First-principles data

Compound; Symmetry; System; Theory; Result
Ba3Nb2TiO9; P-3m1; at 5 GPa; vdW-DF-cx; density of electronic states g(E) within roughly 0.4 eV on either side of the Fermi level 0.225 states/eV per atom
SnMgPb₂Se₄; P2/m; in the Pb₂CdSnSe₄ lattice; r²SCAN; wavenumber of the lowest-lying optical phonon at the Brillouin zone centre (negative if imaginary) 26.26 1/cm